Ba2Pd3AgSb4 [P-4m2] by r²SCAN+rVV10 → wavelength at the reflectance minimum 500 nm, reflectivity at the dip 24 %
Ba₃Zn₂Ga₃ [C2/m] by r2SCAN → wavelength at the reflectance minimum 440 nm, reflectivity at the dip 37 %
Hf₃Pt₁₂In [P4/mmm] by r2SCAN → wavelength at the reflectance minimum 520 nm, reflectivity at the dip 54 %
BiTi₂Se₆ [C2/m] by r²SCAN+rVV10 → wavelength at the reflectance minimum 480 nm, reflectivity at the dip 31 %
Y₃RhIr₂ [P4/mmm] by r2SCAN → wavelength at the reflectance minimum 480 nm, reflectivity at the dip 30 %
Ti3PdZn2 [P4mm] by r2SCAN → wavelength at the reflectance minimum 400 nm, reflectivity at the dip 43 %
Y₄RuZn₃ [P4/mmm] by r2SCAN → wavelength at the reflectance minimum 460 nm, reflectivity at the dip 44 %
Pd12CuBi3 [P4/mmm] by r2SCAN → wavelength at the reflectance minimum 740 nm, reflectivity at the dip 63 %